Calculated properties

| Crystal | Symmetry | Theory | Conduction-band effective mass [m₀] |
|---|---|---|---|
| K2CaUS4 | P2/m | r2SCAN+rVV10 | 3.10 |